Formula & Symmetry & System & Theory & Remark & Result & observed \\
\hline
Mn$_2$CoPo$_3$ & No. 36 & - & DFT (r2SCAN) & - & average volume per atom 28.4 Å3/atom & - \\
Mg-Ir-Au compound Mg$_4$IrAu$_2$ & No. 166 & - & DFT (r2SCAN) & - & unscreened free-carrier plasma energy ħω_p 5.34 eV; lowest unscreened intraband plasma energy over electric-field directions 4.77 eV; lowest plasmon excitation energy 10.69 eV; plasmonic FOM (−Re ε/Im ε) at 633 nm 0.11; solar absorptance of an opaque sample 37 %; daylight transmittance of a 10 nm film 20 % & - \\
Pb2ZrTiO6 & P4mm & Co on Zr's site, in the growth that favours it most & r2SCAN with HSE06 band edges & further charges may be stable & energy of formation for net charge 0 with the electron chemical potential at the VBM 1.64 eV; energy of formation for net charge -1 with the electron chemical potential at the VBM 2.13 eV; energy of formation for net charge -2 with the electron chemical potential at the VBM 3.84 eV & - \\
SiGe & No. 59 & - & hybrid DFT (HSE06) & - & computed largest spacing between adjacent energy levels near the Fermi level 0.714 eV; computed E$_{gap}$ (HOMO-LUMO) 0.714 eV & Si0.5Ge0.5 (alloy, amorphous): optical gap = 1.43 eV (film, hydrogenated a-Si,Ge:H, about 50 at.% Ge, magnetron sputtered, Tauc plot) \\
samarium oxybromide (SmOBr) & No. 129 & holes & r2SCAN+SOC & - & S at carrier concentration 1e+18 cm⁻³ and T = 900 K 768 μV K⁻¹; S at carrier concentration 1e+19 cm⁻³ and T = 900 K 570 μV K⁻¹; S at carrier concentration 1e+20 cm⁻³ and T = 900 K 373 μV K⁻¹; S at carrier concentration 1e+21 cm⁻³ and T = 900 K 183 μV K⁻¹ & - \\
Ta-W-Ti compound Ta$_2$W$_3$Ti$_2$ & No. 166 & lattice fixed to that of Ta$_2$W$_3$Mo$_2$ & DFT (r2SCAN) & - & mean nearest-neighbor separation 2.749 Å; ⟨d$_{NN}$⟩ (Ti site, 8-fold coordination) 2.772 Å & - \\
Ba$_4$Mn$_2$TaSbO$_{11}$F & No. 36 & - & hybrid DFT (HSE06) & - & computed E$_g$ 1.36 eV & - \\
MgTa$_2$B$_6$ (magnesium tantalum boride) & No. 191 & - & PET-OMat-S (machine-learned potential) & - & Voigt–Reuss–Hill shear modulus 200.6 GPa; polycrystalline Young's modulus (Hill) 472.9 GPa; stiffness matrix element C11 551.5 GPa; stiffness matrix element C12 80.60 GPa; stiffness matrix element C13 142.8 GPa; stiffness matrix element C33 386.1 GPa & - \\